Task: estimate the r²SCAN+D3 result for melt-quenched amorphous Ge–Se (16 at.% Ge and 84 at.% Se) (remark: a learned potential made the glass).
Answer: energy of formation per atom -0.047 eV atom⁻¹